{"compound": "Pb2Cs2Cl3Br3", "space_group": "Pmmm", "method": "PET-OMAD-S (machine-learned potential)", "unit cell volume [Å³]": 379.3, "number of formula units Z": 1}
{"compound": "Al2SiTe", "space_group": "Pna21", "method": "r2SCAN", "unit cell volume (Z = 4) [Å³]": 422.9}
{"compound": "Bi2Ir", "space_group": "P21/c", "method": "PBEsol", "remark": "doubtful", "volume of the conventional unit cell (Z = 4) [Å³]": 293.6}
{"compound": "cubic aluminum arsenide", "method": "PBE+D3", "cell volume V [Å³]": 184.4, "number of formula units Z": 4}
{"compound": "natrotantite (Ta4Na2O11)", "method": "revPBE", "cell volume V (hexagonal axes, 102 atoms) [Å³]": 1278}
{"compound": "Sr2YOsO6", "space_group": "P21/c", "method": "r2SCAN", "unit cell volume [Å³]": 275.8, "number of formula units Z": 2}
{"compound": "Ga4IrRuSc2", "space_group": "Amm2", "method": "r2SCAN", "cell volume V (Z = 2) [Å³]": 266.4}
{"compound": "TiSiO4 (titanium orthosilicate)", "space_group": "F-43m", "method": "PBEsol", "volume of the unit cell (Z = 4) [Å³]": 493.0}
{"compound": "Ag5LaF8", "space_group": "I-4m2", "method": "PBEsol", "cell volume [Å³]": 420.3, "number of atoms in the cell": 28}
{"compound": "InBr", "space_group": "Cmcm", "method": "BEEF-vdW", "unit cell volume [Å³]": 297.0, "number of atoms in the cell": 8}
{"compound": "Ca2YTh3Sb6", "space_group": "P-31m", "method": "r2SCAN", "conventional cell volume [Å³]": 398.9, "number of atoms in the cell": 12}
{"compound": "Ni2PtCo3Fe2", "space_group": "Pmmm", "method": "CHGNet 0.3.0 (machine-learned potential)", "cell volume V [Å³]": 93.05, "number of formula units Z": 1, "volume per atom [Å³]": 11.63}
{"compound": "Zr5C2N3", "space_group": "I4/mmm", "method": "MACE-MPA-0 (machine-learned potential)", "unit cell volume (Z = 2) [Å³]": 252.4, "volume per atom [Å³]": 12.62}
{"compound": "defect chalcopyrite zinc thiogallate", "method": "revTPSS", "volume of the unit cell (Z = 2) [Å³]": 294.1}
{"compound": "WTaS4", "space_group": "P-6m2", "method": "PBE+D3(BJ)", "unit cell volume [Å³]": 108.5, "number of formula units Z": 1, "volume per atom [Å³]": 18.09}
{"compound": "Mg11As4Se5", "space_group": "I-4m2", "method": "r²SCANh", "volume of the conventional unit cell [Å³]": 998.8, "number of atoms in the cell": 40}
{"compound": "TiCu2", "space_group": "P6/mmm", "method": "SOGGA11", "unit cell volume (3 atoms) [Å³]": 42.79, "volume per atom [Å³]": 14.26}
{"compound": "rhombohedral PZO", "space_group": "R3c", "method": "r2SCAN", "volume of the unit cell (hexagonal axes) [Å³]": 437.4, "number of atoms in the cell": 30}
{"compound": "HfTi2S4Se2", "space_group": "P-3m1", "method": "r²SCAN+D3(BJ)", "conventional cell volume [Å³]": 189.8, "number of atoms in the cell": 9, "volume per atom [Å³]": 21.09}
{"compound": "Ga3In3Se5Te", "space_group": "Cm", "method": "PET-OMAD-S+D3(BJ) (machine-learned potential)", "unit cell volume (24 atoms) [Å³]": 621.6}
{"compound": "Y2TiNb3Ge4", "space_group": "C222", "method": "PET-OMat-S (machine-learned potential)", "cell volume [Å³]": 392.7, "number of atoms in the cell": 20}
{"compound": "NiCo2Fe2", "space_group": "I4mm", "method": "PET-OMat-S (machine-learned potential)", "unit-cell volume [Å³]": 111.6, "number of atoms in the cell": 10}
{"compound": "Mn4ZrP2", "space_group": "P42/mnm", "method": "PBE", "conventional cell volume [Å³]": 172.1, "number of atoms in the cell": 14}
{"compound": "Sr2La2Ag2Se3S3", "space_group": "Cm", "method": "PBEsol", "unit-cell volume [Å³]": 611.1, "number of formula units Z": 2}